{"formula": "N3YZr2", "sg": "#71", "xc": "r2SCAN", "net magnetization [Bohr magnetons per atom]": 0.00}